First-principles data

With r²SCAN, we obtain for orthorhombic ScRuIrGa (Pmmm, orthorhombic) a g(EF) of 0.38 per eV per atom.